Simulation summary

| Compound | Symmetry | Functional | Unit cell volume [Å³] | Number of formula units Z |
|---|---|---|---|---|
| WSTe | #186 | rev-vdW-DF2 | 127.4 | 2 |